Free holes in diamond (carbon) was studied in PBEsol on HSE06 bands + SOC, where its 300 K drift mobility equals 2500 cm²/(V s), its weighted carrier mobility at room temperature equals 3100 cm²/(V s), its diffusion constant at room temperature equals 65 cm²/s, its momentum relaxation time at room temperature equals 720 fs, its percent of resistivity from LA and TA phonons (rounded to the nearest 5%) equals 80 and its conductivity mass (300 K) equals 0.51 m₀.